Crystal; Symmetry; Theory; E_hull [meV/atom]; Cohesive energy [eV/atom]; Density of states at the Fermi level [per eV per atom]; Unenhanced Sommerfeld coefficient γ [mJ/(mol K²)]; Density [g/cm^3]
LaAl2Si2; P-3m1; r²SCAN; 0.0; 4.55; 0.36; 4.30; 3.80